| Formula | Space group | Theory | Result |
|---|---|---|---|
| cubic Ag3PSe4 | No. 218 | HSE06 | calculated widest gap near the Fermi level 0.950 eV; calculated gap between filled and empty levels 0.950 eV |
| K2PdC2 | P-3m1 | r2SCAN | static permittivity 10.0 |